{"formula": "Sc2CaS4", "sg": "Pnma, orthorhombic", "xc": "DFT-r2SCAN", "average self-force constant of Ca [N/m]": 63, "average self-force constant of Sc [N/m]": 136, "average self-force constant of S [N/m]": 113}
{"formula": "ZnRb3H5", "sg": "I4/mcm, tetragonal", "xc": "DFT-r2SCAN", "average self-force constant of Rb [N/m]": 27, "average self-force constant of Zn [N/m]": 166, "average self-force constant of H [N/m]": 50}